Task: estimate the PBEsol result for InZnSr4 (No. 123).
Answer: cell volume V (Z = 1) 221.4 Å³

Task: estimate the PET-MAD-S 1.6+D3(BJ) (machine-learned potential) result for chalcopyrite silver indium diselenide.
Answer: volume of the conventional unit cell (Z = 4) 439.7 Å³

Task: estimate the HSE06 result for Nb2Be2O7 (No. 15).
Answer: cell volume 487.1 Å³ and number of atoms in the cell 44

Q: What does OFR2 give for B3P2Sb (No. 44)?
A: The unit cell volume (12 atoms) is 162.7 Å³.

Q: What does SevenNet-0 (machine-learned potential) give for Mg2CdZnTeSO2 (Pm)?
A: The volume of the conventional unit cell (8 atoms) is 159.3 Å³.

Task: estimate the PBE result for L12-ordered PtFe3.
Answer: unit-cell volume 52.16 Å³ and number of atoms in the cell 4

Q: What does PBE give for PbNbSr2O6 (No. 123)?
A: The conventional cell volume (Z = 1) is 153.7 Å³ and the volume per atom is 15.37 Å³.

Q: What does r²SCAN give for Ba2Mg3Si4 (C2/m)?
A: The unit cell volume (Z = 4) is 874.1 Å³ and the volume per atom is 24.28 Å³.

Q: What does r2SCAN+D3(BJ) give for ScRbC2O6 (No. 148)?
A: The unit-cell volume (hexagonal axes) is 398.0 Å³ and the number of formula units Z is 3.

Q: What does PBEsol give for GeSnO3 (No. 148)?
A: The volume of the conventional unit cell (hexagonal axes, 30 atoms) is 469.5 Å³.

Task: estimate the MACE-MPA-0 (machine-learned potential) result for ZnRh2Sc2 (No. 71).
Answer: conventional cell volume (10 atoms) 177.9 Å³ and volume per atom 17.79 Å³

Q: What does SevenNet-l3i5 (machine-learned potential) give for ZnCr (No. 123) (remark: not the ground state)?
A: The unit-cell volume is 25.10 Å³ and the number of formula units Z is 1.

Task: estimate the r²SCAN result for PtPd2Mg8 (No. 12).
Answer: cell volume 407.0 Å³ and number of formula units Z 2

Task: estimate the vdW-DF2 result for AuBa2As (No. 225).
Answer: cell volume V 561.0 Å³ and number of formula units Z 4

Q: What does r2SCAN+rVV10 give for Hf4ZnPb2 (I4/mmm)?
A: The cell volume V is 332.4 Å³ and the number of atoms in the cell is 14.

Q: What does r²SCAN give for marcasite-type FeSe2 (Pnnm)?
A: The cell volume (Z = 2) is 98.70 Å³ and the volume per atom is 16.45 Å³.

Q: What does r²SCAN give for W2Ge (No. 123)?
A: The unit cell volume (12 atoms) is 185.6 Å³.

Q: What does r2SCAN+rVV10 give for VLi2F6 (No. 10)?
A: The volume of the unit cell is 380.2 Å³ and the number of atoms in the cell is 36.

Task: estimate the PBEsol result for NbMoS4 (No. 65).
Answer: volume of the unit cell (12 atoms) 225.7 Å³

Q: What does HSE06 give for TiCaSeO6 (No. 149)?
A: The volume of the unit cell is 108.0 Å³ and the number of atoms in the cell is 9.

Q: What does r2SCAN+rVV10 give for C20H15I2NO (No. 2)?
A: The conventional cell volume is 921.2 Å³ and the number of formula units Z is 2.

Task: estimate the r²SCAN result for Al3Cu8Ti4Sb (No. 221).
Answer: unit cell volume (Z = 1) 221.3 Å³

Task: estimate the LDA result for ReLi2Cl6 (No. 162) (remark: not the ground state).
Answer: cell volume (9 atoms) 175.3 Å³

Task: estimate the r²SCAN result for HfON (P-3m1).
Answer: volume of the conventional unit cell 67.68 Å³ and number of atoms in the cell 6